## RbKC2 (Pnma)
DFT (r2SCAN) results
cell volume: 405.4 Å³
number of formula units Z: 4

## elpasolite Cs2LiLaBr6
r2SCAN+rVV10 results
unit cell volume (40 atoms): 1402 Å³

## NaCrSi2O6 (C2/c)
r2SCAN+rVV10 results
volume of the conventional unit cell: 415.6 Å³
number of atoms in the cell: 40

## SrZnInCdGa (C2)
DFT (r2SCAN) results
unit cell volume (10 atoms): 236.9 Å³

## SrNiAuCd (R3m, rhombohedral)
hybrid DFT (HSE06) results
unit-cell volume (hexagonal axes): 285.5 Å³
number of formula units Z: 3

## PuZrF7 (P21)
r2SCAN+U results
volume of the conventional unit cell (Z = 2): 304.4 Å³

## MoNb7N8 (Pmmm, orthorhombic)
DFT (PBEsol) results
volume of the unit cell: 166.6 Å³
number of formula units Z: 1

## NiSi2 (Fm-3m)
DFT (LDA) results
cell volume V (Z = 4): 154.2 Å³

## RuO4 (R3c)
r2SCAN+rVV10 results
unit cell volume (hexagonal axes, Z = 6): 447.9 Å³

## KNa2CaH5 (Immm, orthorhombic)
PET-OMat-S (machine-learned potential) results
conventional cell volume (Z = 2): 314.9 Å³
volume per atom: 17.49 Å³

## Sr2Mg12Sn7 (P-6)
DFT (r2SCAN) results
cell volume V: 534.9 Å³
number of formula units Z: 1

## ordered Ba0.5Sr0.5NbO3 (P4/mmm, tetragonal)
MACE-MPA-0 (machine-learned potential) results
unit cell volume: 139.3 Å³
number of atoms in the cell: 10

## HfZr2N (Cmmm)
DFT (PBEsol) results
unit-cell volume (8 atoms): 138.4 Å³

## Sc2HfCo (Pnma, orthorhombic)
DFT (r2SCAN) results
volume of the conventional unit cell: 317.8 Å³
number of atoms in the cell: 16
volume per atom: 19.86 Å³

## FeAg3 (Pm-3m)
r2SCAN+rVV10 results
remark: not the ground state
unit cell volume: 64.70 Å³
number of atoms in the cell: 4

## K2CeSc2S6 (C2/m, monoclinic)
r2SCAN+rVV10 results
cell volume (22 atoms): 568.5 Å³

## Ge2TeS (Pm, monoclinic)
MACE-MPA-0 (machine-learned potential) results
unit cell volume: 100.8 Å³
number of formula units Z: 1
volume per atom: 25.21 Å³

## InAu2PbSn2 (R3m, rhombohedral)
MACE-MPA-0 (machine-learned potential) results
unit cell volume (hexagonal axes, 18 atoms): 479.4 Å³

## YSbO3 (R3m, rhombohedral)
DFT (PBEsol) results
volume of the unit cell (hexagonal axes, 15 atoms): 261.8 Å³

## BeBCN3 (P1, triclinic)
rev-vdW-DF2 results
cell volume (6 atoms): 53.88 Å³

## AuCu2Zn (I-4m2, tetragonal)
WC results
unit cell volume (Z = 2): 106.4 Å³
volume per atom: 13.31 Å³

## Au3VSe4 (P-43m, cubic)
DFT (PBEsol) results
cell volume: 212.5 Å³
number of atoms in the cell: 8

## layered perovskite Sr2RuO4
SevenNet-l3i5 (machine-learned potential) results
volume of the conventional unit cell: 197.2 Å³
number of atoms in the cell: 14

## VMo2 (I4/mmm)
DFT (r2SCAN) results
unit cell volume: 88.94 Å³
number of atoms in the cell: 6

## ordered Ag2Te0.25Se0.75 (P1, triclinic)
DFT (PBEsol) results
unit cell volume: 238.1 Å³
number of atoms in the cell: 12
volume per atom: 19.84 Å³

## O3-NaScO2 (R-3m, rhombohedral)
PET-OMAD-S (machine-learned potential) results
cell volume V (hexagonal axes, Z = 3): 139.3 Å³
volume per atom: 11.61 Å³

## SrCH2O3Cl (C2/m, monoclinic)
DFT (PBEsol) results
volume of the unit cell: 415.0 Å³
number of formula units Z: 4

## Sr3As2 (P-3m1, trigonal)
PET-OMAD-S (machine-learned potential) results
cell volume: 157.6 Å³
number of atoms in the cell: 5
volume per atom: 31.53 Å³

## rock-salt AgCl
PW91 results
unit-cell volume (8 atoms): 175.2 Å³
volume per atom: 21.89 Å³

## PoSe3 (Cmcm, orthorhombic)
optB86b-vdW results
volume of the unit cell (16 atoms): 449.8 Å³

## Ba2STe (R-3m)
DFT (PBEsol) results
volume of the conventional unit cell (hexagonal axes): 437.1 Å³
number of formula units Z: 3
volume per atom: 36.43 Å³

## PrFe6In3Al (R-3c, rhombohedral)
DFT (PBE) results
unit cell volume (hexagonal axes, 66 atoms): 1228 Å³